r2SCAN predicts that SnTiZrC (P-3m1, #164) has a N(E<sub>F</sub>) of 0.41 per eV per atom.
r2SCAN predicts that Pt<sub>3</sub>PdTi<sub>2</sub> (Cmmm, #65) has a N(E<sub>F</sub>) of 0.54 per eV per atom.
r2SCAN gives CuNb<sub>2</sub>As (P2<sub>1</sub>/m, #11) a N(E<sub>F</sub>) of 0.30 per eV per atom.
r2SCAN gives Ga<sub>5</sub>Zn<sub>2</sub>Mg (Immm, #71) a N(E<sub>F</sub>) of 0.29 per eV per atom.
r2SCAN predicts that Al<sub>4</sub>GaNi<sub>2</sub> (R-3m, #166) has a N(E<sub>F</sub>) of 0.41 per eV per atom.
r2SCAN gives RuMnY (Imma, #74) a N(E<sub>F</sub>) of 0.71 per eV per atom.
r2SCAN predicts that ZrHfY<sub>2</sub>P<sub>4</sub> (P2/m, #10) has a N(E<sub>F</sub>) of 0.38 per eV per atom.
r2SCAN predicts that Sc<sub>3</sub>Lu<sub>2</sub>S<sub>6</sub> (C2/m, #12) has a N(E<sub>F</sub>) of 0.42 per eV per atom.
r2SCAN predicts that AlCoY (Pnma, #62) has a N(E<sub>F</sub>) of 0.41 per eV per atom.
r2SCAN gives In<sub>2</sub>CuLa<sub>8</sub> (C2/m, #12) a N(E<sub>F</sub>) of 0.79 per eV per atom.
r2SCAN predicts that Fe<sub>2</sub>TaB<sub>2</sub> (P2<sub>1</sub>/m, #11) has a N(E<sub>F</sub>) of 0.47 per eV per atom.
r2SCAN+rVV10 predicts that BaCuBi3 (Pmn21) has a N(E<sub>F</sub>) of 0.49 per eV per atom.